crystal; symmetry; system; method; remark; result; lab value
R3m Ga3PO7(11-20)/Fm-3m K2SnCl6(100) interface; -; -; r2SCAN+rVV10; -; "work of separation 0.749 J/m²; shortest distance across 2.19 Å; interface dipole 1.84 eV"; -
NaTl3Mo2O8; P-3m1; -; r2SCAN shifted to the HSE06 gap; -; "refractive index at 589 nm (across c) 2.13; refractive index at 589 nm (along c) 2.17"; -
Pa2N3Te; P4/nmm; element: Te; DFT-r2SCAN; -; "field gradient Vzz at Te -44.64 10²¹ V/m²; asymmetry η of the gradient at Te 0.00"; -
wurtzite beryllium monoxide; P6_3mc; uniaxial strain ε = -3.6% along [1-100]; HSE06+BSE; -; "binding energy of the lowest direct exciton 0.654 eV; energy of the lowest bright exciton 9.033 eV; refractive index at 589 nm with excitons 1.790"; "unstrained BeO (hexagonal, P63mc): refractive index = 1.72 (at 589 nm); unstrained BeO (wurtzite, P63mc): exciton binding energy = 175 meV"
SrCu6Ga4; P-6m2; -; DFT-r2SCAN; -; "unscreened plasma energy of free electrons 5.69 eV; least unscreened plasma energy over polarisations 5.06 eV; lowest plasmon 13.61 eV; plasmonic quality −ε1/ε2 at 633 nm 1.1; sunlight absorbed by an opaque piece 26 %; daylight through a 10 nm film 33 %"; -
Hf2Ti2Ru; R-3m; -; DFT-HSE06; -; density of states within about 0.2 eV of the Fermi level 0.385 states/eV per atom; -
ordered Hf0.5Zr0.5O2; Pc; complex of a vacant hafnium site and a vacant oxygen site (Va_Hf–Va_O), chemically ordered alloy; DFT-r2SCAN; "the host may rearrange around v_Hf–v_O(0); v_Hf can rearrange into a lower defect"; binding energy (positive if they attract) (v_Hf(-2) + v_O(+2) → v_Hf–v_O(0)) 2.06 eV; -
titanium(II) telluride; I4_1md; -; DFT-r2SCAN; -; "elastic constant (C11) 173 GPa; elastic constant (C12) 73.7 GPa; elastic constant (C13) 58.8 GPa; elastic constant (C33) 144 GPa; elastic constant (C44) 56.0 GPa; elastic constant (C66) 94.3 GPa"; -
Tl2CuNiCl6; I4/mmm; -; r2SCAN+U; -; "energy above hull 37 meV/atom; density 5.30 g/cm³; formation energy with spin-orbit coupling -0.942 eV/atom"; -
Rb2MnBr5; I4mm; -; DFT-HSE06; -; sizes of the largest moments within atomic spheres (Mn) 3.95 μB; -
alpha-trilithium borate; -; vacant lithium site (Va_Li), crystallographic site 4e, x/a = 0.22, y/b = 0.02, z/c = 0.89; r2SCAN with HSE06 band edges; further charges may be stable; emission width at 300 K (electron capture at charge 0) 0.88 eV; -
La8Bi7IO32; P1; nonmagnetic calculation; DFT-r2SCAN; -; "density 7.47 g/cm³; cohesive energy 5.02 eV/atom"; -
CdC2O4·3H2O; P-1; -; r2SCAN+rVV10 shifted to the HSE06 gap; -; "onset of direct absorption at 1 per μm 5.59 eV; theoretical onset above band gap 0.20 eV; onset of direct absorption at 10 per μm 6.50 eV; direct absorption at 589 nm 0.00 per μm; efficiency of an ideal solar cell 0.5 μm thick by direct absorption 0.0 %"; -
Ba(N3)F; P4/nmm; -; DFT-HSE06; -; magnetic moment 0.00 μB/atom; -
NaAlP2S6; Fdd2; absolute temperature 600 K; DFT-r2SCAN; -; "lattice thermal conductivity 1.1 W/(m K); isotopically pure lattice thermal conductivity 1.1 W/(m K); lattice thermal conductivity in 100 nm grains 0.94 W/(m K); lattice thermal diffusivity 0.64 mm²/s; isochoric heat capacity 1.68 MJ/(m³ K); heat capacity weighted anharmonic linewidth percent of frequency 5.7"; -
Nb3CrC4; Pm-3m; -; AM05; -; volume 10.6 Å³/atom; -
CaPtSi3; I4mm; -; r2SCAN + spin-orbit coupling; The undoped crystal's own electrons and holes change the coefficient by 10 μV/K or more up to 10²¹ per cm³ at 300 K, up to 10²¹ at 600 K and up to 10²¹ at 900 K, and the second set's often at heavier doping and lower temperature too. Those values, of which some even have their sign reversed, hang on the overlap, and on giving electrons and holes the same relaxation time; "undoped conductivity over relaxation time (a, 300 K) 450 ×10¹⁸ per Ω m s; undoped conductivity over relaxation time (a, 600 K) 450 ×10¹⁸ per Ω m s; undoped conductivity over relaxation time (a, 900 K) 450 ×10¹⁸ per Ω m s; undoped conductivity over relaxation time (c, 300 K) 350 ×10¹⁸ per Ω m s; undoped conductivity over relaxation time (c, 600 K) 350 ×10¹⁸ per Ω m s; undoped conductivity over relaxation time (c, 900 K) 350 ×10¹⁸ per Ω m s"; -
Ba3Sr3Ca(0001) slab; P6_3/m; film 10.3 angstroms in thickness; r2SCAN+SOC; doubtful: it includes the strain energy of another functional's geometry; surface energy 0.36 J/m2; -
Ag2HgBr3Cl; Cm; -; DFT-HSE06; -; theoretical band gap 1.93 eV; -
Pt7Zn12; Pbam; -; DFT-r2SCAN; -; states at the Fermi level 0.23 per eV per atom; -
Zr7As4; P-1; phosphorus dopant on an arsenic site (P_As) (site 4 of 4), substitution level 1/16; DFT-PBEsol; -; substitution energy -0.48 eV; -
AgInSeS; I2_12_12_1; -; r2SCANh; -; magnetic moment 0.00 μB/atom; -
bixbyite-type Zr2ON2; Ibca; -; DFT-HSE06; -; theoretical band gap 2.74 eV; -
Ti4Sn2N; Pbam; -; DFT-r2SCAN; -; "states at the Fermi level per eV per atom of its element (Ti 3d) 1.29; states at the Fermi level per eV per atom of its element (Sn 5s) 0.023; states at the Fermi level per eV per atom of its element (Sn 5p) 0.14; states at the Fermi level per eV per atom of its element (N 2p) 0.033"; -
Sr(ScxTb1−x)2S4 (x = 0.25); Pnma; random mixed crystal; DFT-r2SCAN; -; volume 24.0 Å³/atom; -
Ba23Sr8CaO32; P4/mmm; -; r2SCAN0; -; theoretical band gap 4.40 eV; -
magnesium pyrovanadate; C2/c; -; r2SCAN + spin-orbit coupling; -; "valence spin splitting 0.00 meV; valence spin splitting coefficient α 0.00 eV Å; conduction spin splitting 0.00 meV; conduction spin splitting coefficient α 0.00 eV Å"; -
Ti2CoAl; F-43m; -; DFT-HSE06; doubtful; largest spin moment on one atom 1.512 μB; -
germanium monophosphide; P-3m1; -; r2SCAN+rVV10; -; "field gradient Vzz (Ge) -1.58 ×10²¹ V/m²; field gradient's asymmetry (Ge) 0.00; quadrupole coupling size (Ge) 7.47 MHz; highest NQR line (Ge) 1.25 MHz; field gradient Vzz (P) -5.63 ×10²¹ V/m²; field gradient's asymmetry (P) 0.00"; -
RbTlSb; C2/m; -; r2SCAN+rVV10; -; theoretical band gap 0.00 eV; -
Rb2SnSb; Pbcm; -; r2SCAN+rVV10; -; resistivity times mean free path along worst axis 521 ×10⁻¹⁶ Ω m²; -
rock-salt scandium monoselenide; -; -; DFT-r2SCAN; -; "electron phonon coupling lambda 1.46; three lowest branches share of lambda 91 %; superconducting temperature 10 K; superconducting temperature anisotropic 11 K; superconducting temperature by McMillan's formula 9.3 K; superconducting temperature by Allen and Dynes formula 10 K"; -